Computed values

Crystal & Symmetry & Method & Result \\
\hline
beta-Sn & I4$_1$/amd & GFN1-xTB (tight binding) & unit cell volume 88.93 Å³; number of atoms in the cell 4 \\
RuAl$_2$ & I4/mmm & revPBE & unit cell volume 85.45 Å³; number of atoms in the cell 6 \\
NaAgTaNbO$_6$ & R3 & MACE-MPA-0 (machine-learned potential) & unit cell volume (hexagonal axes) 414.2 Å³; number of atoms in the cell 30; volume per atom 13.81 Å³ \\
Nb$_2$Fe$_3$Pt$_3$ & Pmmm & MACE-MPA-0 (machine-learned potential) & unit cell volume (8 atoms) 115.0 Å³ \\